Calculated properties

According to r²SCAN, KNa2AgO2 in Pnnm, No. 58 has a conventional cell volume (Z = 2) of 215.4 Å³ and a volume per atom of 17.95 Å³.
At the PBEsol level, InGa3Al2N6 in Cm, No. 8 shows a conventional cell volume (24 atoms) of 280.5 Å³.
According to r2SCAN+rVV10, Sr2Te5Cl2 in Cmcm has a conventional cell volume of 1108 Å³ and a number of formula units Z of 4.
According to SevenNet-l3i5 (machine-learned potential), ordered MnFeIn1.5Ga0.5 in Fmmm, No. 69 (remark: not the ground state; doubtful: it relaxed to a cell whose proportions differ from the given one's by over 8%) has a conventional cell volume (32 atoms) of 516.3 Å³.
At the RPBE level, TaIrO4 in P21/c shows a conventional cell volume of 141.5 Å³ and a number of formula units Z of 2.
At the HSE12+SOC level, CaRuSi2 in P4/mmm shows a conventional cell volume of 64.01 Å³ and a number of atoms in the cell of 4.
According to MS-B86bl, Y2TiAl9 in P-3m1, No. 164 has a conventional cell volume of 217.4 Å³ and a number of formula units Z of 1.
At the HSE06 level, CuGaSi2As4 in I-4, No. 82 shows a conventional cell volume (Z = 2) of 338.6 Å³.
At the r2SCAN+rVV10 level, La2Y2S3 in C2/m, No. 12 shows a conventional cell volume (Z = 2) of 362.2 Å³.
At the SevenNet-l3i5 (machine-learned potential) level, BaPbMgO2Br2 in Cm, No. 8 shows a conventional cell volume (14 atoms) of 345.2 Å³.
According to r2SCAN+rVV10, SrPbS2 in P4/mmm, No. 123 has a conventional cell volume (4 atoms) of 106.8 Å³.
According to r2SCAN+rVV10, Cd(SH)Br in Pmn21, No. 31 has a conventional cell volume of 166.8 Å³ and a number of formula units Z of 2.
According to PET-OMAD-S (machine-learned potential), In3AuP4 in I-42m has a conventional cell volume of 386.9 Å³, a number of formula units Z of 2 and a volume per atom of 24.18 Å³.
At the PBEsol level, BaIr2As2 in I4/mmm, No. 139 shows a conventional cell volume of 208.4 Å³ and a number of atoms in the cell of 10.
According to r²SCAN, ErAgW2O8 in C2/m, No. 12 has a conventional cell volume (Z = 4) of 599.0 Å³.
At the EAM (force field) level, MoCo3 in R-3m shows a conventional cell volume (hexagonal axes, 36 atoms) of 440.9 Å³.